First-principles data

Ga7Ge2 [I4/mmm]; DFT-r2SCAN; V/N 19.9 Å3/atom
Ga3CuCa2 [No. 8]; DFT-r2SCAN; elastic shear modulus 38.3 GPa; Young's modulus (Y) 94.6 GPa; Poisson's ratio 0.24; crystal density 4.83 g/cm^3; bulk modulus under hydrostatic loading 59.1 GPa; universal elastic anisotropy index 0.34